Simulation summary

With r2SCAN+rVV10, we obtain for Sc2Te3 in R-3m an E_f of -1.4 eV/atom.